First-principles data

Calculations on YBiOS2 (Ima2) with GGA-PBEsol yield a cell volume V of 400.9 Å³ and a number of atoms in the cell of 20. With r2SCAN+D4, we obtain for TeSeO4 (Ima2) a cell volume V of 367.7 Å³ and a number of formula units Z of 4.